First-principles data

With r²SCAN+rVV10, we obtain for UO2Cl2·H2O (P21/m) a magnetic moment of 0.00 μB per formula unit.

Calculations on Na2AlNbO5 (Ima2) with DFT-r2SCAN yield a magnetic moment of 0.00 μB per formula unit.